Within PET-OMat-S (machine-learned potential), Ca$_2$Cd$_3$Cu$_2$ in C2/m, #12 is found to have a unit cell volume (14 atoms) of 310.8 Å³.
Within BEEF-vdW, stannite Cu$_2$HgGeTe$_4$ is found to have a unit cell volume (16 atoms) of 488.4 Å³.
Within RPBE, ε-FeSi in P2$_1$3, #198 is found to have a cell volume of 89.60 Å³, a number of formula units Z of 4 and a volume per atom of 11.20 Å³.
CaCN$_2$ in P6$_3$/mmc, #194 was studied in r²SCAN, where its unit cell volume (Z = 2) equals 116.6 Å³.
TaZnCN in P6$_3$mc, #186 was studied in r2SCAN+rVV10, where its cell volume V equals 92.08 Å³ and its number of formula units Z equals 2.
La$_3$O$_4$F in P$\bar{1}$, #2 was studied in r²SCAN, where its unit cell volume equals 284.6 Å³, its number of atoms in the cell equals 16 and its volume per atom equals 17.79 Å³.
Ag$_3$In in P$\bar{6}$m2, #187 was studied in DFT-LDA, where its unit cell volume equals 69.72 Å³ and its number of formula units Z equals 1.
Within r2SCAN+rVV10, BaSrTi$_2$O$_6$ in R3m, #160 is found to have a unit-cell volume (hexagonal axes) of 370.2 Å³ and a number of atoms in the cell of 30.
GaBr$_2$ in C2/m, #12 was studied in DFT-LDA (remark: doubtful: it relaxed to a cell whose proportions differ from the given one's by over 8%), where its volume of the conventional unit cell (12 atoms) equals 354.0 Å³.
In$_3$GaP$_4$ in P$\bar{4}$3m, #215 was studied in SCAN, where its unit cell volume equals 193.6 Å³, its number of atoms in the cell equals 8 and its volume per atom equals 24.21 Å³.
Within optB88-vdW, B$_2$NP in P$\bar{6}$m2, #187 is found to have a unit cell volume (4 atoms) of 50.10 Å³ and a volume per atom of 12.52 Å³.
ZnAlSbTe in R3m, #160 was studied in r²SCAN, where its unit cell volume (hexagonal axes) equals 348.8 Å³ and its number of formula units Z equals 3.
Mg$_6$IrCu$_5$ in Cmmm, #65 was studied in r²SCAN, where its cell volume (Z = 2) equals 362.2 Å³.
Within PBEsol+D3, rock salt CaSe is found to have a cell volume of 199.3 Å³ and a number of atoms in the cell of 8.
Within r²SCAN, WRhPt$_3$Ni in Cmcm, #63 is found to have a unit cell volume (24 atoms) of 343.8 Å³ and a volume per atom of 14.32 Å³.
Y3BiO3 in Pm-3n was studied in r²SCAN, where its unit-cell volume equals 262.4 Å³ and its number of atoms in the cell equals 14.
NaB$_3$C in Pnma, #62 was studied in r²SCAN, where its unit cell volume equals 172.4 Å³ and its number of atoms in the cell equals 20.
bcc Cu was studied in r²SCAN, where its unit cell volume equals 23.03 Å³ and its number of atoms in the cell equals 2.
Within MACE-MPA-0 (machine-learned potential), Ni$_2$V$_2$O$_7$ in C2/c, #15 (remark: not the ground state) is found to have a unit cell volume (Z = 4) of 599.0 Å³ and a volume per atom of 13.61 Å³.
CaGa$_2$SiO$_6$ in P$\bar{1}$, #2 was studied in r²SCAN, where its unit cell volume equals 223.8 Å³ and its number of formula units Z equals 2.
Ba$_2$ZrHfO$_6$ in Fm$\bar{3}$m, #225 was studied in GGA-PBE, where its volume of the conventional unit cell equals 601.9 Å³ and its number of formula units Z equals 4.
Rb$_2$AuF in R$\bar{3}$m, #166 was studied in HSE, where its volume of the conventional unit cell (hexagonal axes) equals 383.1 Å³, its number of formula units Z equals 3 and its volume per atom equals 31.92 Å³.
MoSSe in Pmmn, #59 was studied in r2SCAN+D3(BJ)-ATM, where its conventional cell volume equals 234.4 Å³ and its number of atoms in the cell equals 12.
B2 FeCo in Pm$\bar{3}$m, #221 was studied in GGA-PBEsol, where its cell volume V (Z = 1) equals 21.99 Å³ and its volume per atom equals 10.99 Å³.